Simulation summary

Crystal, Space group, System, Method, Remark, Result
B4C, Cm, "O on C's site, site 2a at 0.57 0 0.92", r²SCAN with HSE06 band edges, further charges may be stable, mean phonon energy (electron capture at charge +2) 35 meV
Au2HgSiTe4, I-42m, -, DFT-HSE06, -, formation energy -0.1 eV/atom
ScZr4Ti3Fe16, P-43m, "double counting: fixed, bands: r2scan, kelvin: 600", "r²SCAN+DMFT at 600 K with a fixed double counting, paramagnetic", -, paramagnet's gap by DMFT 0.0 eV
YNi2Ga2, I4/mmm, -, DFT-r2SCAN, -, reflectance (450 nm) 42 %; reflectance (550 nm) 51 %; reflectance (633 nm) 57 %; reflectance (650 nm) 58 %